First-principles data

According to HSE06, RhPtAl₂ [P4/mmm] has a conventional cell volume (Z = 1) of 54.84 Å³ and a volume per atom of 13.71 Å³.
At the r2SCAN level, Ba₃RhAs₃ [P6₃/mmc] shows a conventional cell volume (14 atoms) of 494.9 Å³.
At the r2SCAN level, ZnGe₂P₂ [P1] shows a conventional cell volume of 409.8 Å³ and a number of atoms in the cell of 20.
According to SevenNet-l3i5 (machine-learned potential), LiAuTa2O6 [R3] has a conventional cell volume (hexagonal axes) of 359.6 Å³ and a number of atoms in the cell of 30.